NbO-type MoN by SevenNet-0 (machine-learned potential) → conventional cell volume 70.38 Å³, number of atoms in the cell 6
AuNb$_7$ (P4/mmm, #123) by PBEsol → unit-cell volume (8 atoms) 139.6 Å³
Ni$_4$Y$_3$Ge$_4$ (Immm, #71) by r2SCAN+rVV10 → volume of the unit cell 362.7 Å³, number of atoms in the cell 22
SrK$_2$Sb$_2$O$_7$ (I4/mmm, #139) by optB88-vdW → volume of the conventional unit cell (24 atoms) 358.6 Å³